{"formula": "Nb3TaPN3", "sg": "Cm", "xc": "DFT (PBEsol)", "unit-cell volume (16 atoms) [Å³]": 190.0}